formula & symmetry & system & theory & density of states within about 0.2 eV of the Fermi level [states/eV per atom] \\
\hline
Zr4CoGa(101) surface & P4/mcc & d_slab = 8.3 Å & r2SCAN+rVV10 & 1.160 \\